Computed values

Crystal & Symmetry & Method & Result \\
\hline
Nb$_{3}$CrMo$_{4}$ intermetallic & P4/mmm, no. 123 & r2SCAN meta-GGA & unit cell volume 127.5 Å³; number of formula units Z 1; volume per atom 15.94 Å³ \\
Fe$_{3}$AlSiGe & P4/mmm, no. 123 & DFT (PBEsol) & unit cell volume (12 atoms) 133.7 Å³ \\
calcium cadmium zinc telluride (CaCd$_{2}$ZnTe$_{4}$) & R3m, no. 160 & HISS & unit cell volume (hexagonal axes) 846.7 Å³; number of atoms in the cell 24 \\
hafnium titanium silicide (HfTiSi$_{2}$) & Pmc2$_{1}$, no. 26 & DFT (PBE) & unit cell volume 129.1 Å³; number of atoms in the cell 8; volume per atom 16.13 Å³ \\
Ag$_{3}$IO$_{6}$ & C2/m, no. 12 & r2SCAN meta-GGA & unit cell volume (20 atoms) 283.0 Å³ \\
La2Ni4AgSb3 & P-4m2 & MACE-MPA-0 (machine-learned potential) & unit cell volume 200.5 Å³; number of atoms in the cell 10 \\
mercury oxide (Hg$_{2}$O) & C2/c, no. 15 & r2SCAN+rVV10 & unit cell volume (24 atoms) 455.0 Å³; volume per atom 18.96 Å³ \\
Ho$_{2}$CoGeSi$_{3}$ & Cmcm, no. 63 & DFT (PBE) & unit cell volume 521.6 Å³; number of formula units Z 4 \\